Mg6GaSn2 (Immm)
functional: r²SCAN
reflectance (450 nm): 70 %
reflectance (550 nm): 52 %
reflectance (633 nm): 43 %
reflectance (650 nm): 41 %

AlGa3Se6 (P1)
functional: PET-OMAD-S (machine-learned potential)
bulk modulus: 31 GPa

In0.125Sb1.875S3 (Pnma), random alloy
functional: r2SCAN+rVV10
volume: 24.6 Å³ per atom

Cu2CdSiSe3S (Cm)
functional: r²SCAN
largest shear thickness coupling k2: 1.5 %
largest clamped film e31f: 0.23 C/m²
largest harvesting figure: 0.6 GPa

VFe9Al2 (P4/mmm)
functional: r²SCAN
magnetisation: 1.56 T
spin polarisation at Fermi level: -50 %

SnSiTe3 (C2/m), 119Sn Mössbauer spectrum
functional: r2SCAN+rVV10
isomer shift against CaSnO3 or SnO2 (Sn): 3.13 mm/s
quadrupole splitting (Sn): -0.97 mm/s
field gradient Vzz (Sn): 10.4 ×10²¹ V/m²
field gradient's asymmetry (Sn): 0.92

SrZnGa2Al (I-4m2)
functional: r²SCAN
field gradient Vzz (Al): -1.85 ×10²¹ V/m²
field gradient's asymmetry (Al): 0.00
quadrupole coupling size (Al): 6.56 MHz
highest NQR line (Al): 1.97 MHz

BaTiTeO6 (P-31c)
functional: HSE
computed least direct gap: 4.27 eV

zinc metagermanate ilmenite
functional: DD-RSH-CAM with spin-orbit coupling
computed band gap: 5.83 eV

CdCoF6 (R-3)
functional: r2SCAN+U
net moment: 0.00 μB per atom

CdZn2SSe2 (1 0 0) surface (I-4m2), 4.0 Å thick film
functional: HISS
computed smallest direct gap: 3.394 eV

Sr2PtAgN (P4/mmm)
functional: PET-OMAD-S (machine-learned potential)
shear modulus (Hill average): 31.01 GPa
Young's modulus (Hill average): 79.97 GPa
elastic constant C11: 98.15 GPa
elastic constant C12: 16.56 GPa
elastic constant C13: 41.67 GPa
elastic constant C33: 238.5 GPa

La4C2S (R-3m)
functional: r2SCAN+rVV10
energy of formation: -0.86 eV per atom

ScTa2Ru5B2 (Cmmm)
functional: r²SCAN
colour CIELAB (L*): 79
colour CIELAB (a*): 0.00
colour CIELAB (b*): 0.00
colour CIELAB (C*): 1

K2CaMg2Te4 (C2/m)
functional: DFT-LDA
energy of formation: -1.20 eV per atom

CmFeC2 (Amm2)
functional: r²SCAN
field gradient Vzz (Fe): -4.32 ×10²¹ V/m²
field gradient's asymmetry (Fe): 0.20
field gradient Vzz (C): 2.08 ×10²¹ V/m²
field gradient's asymmetry (C): 0.68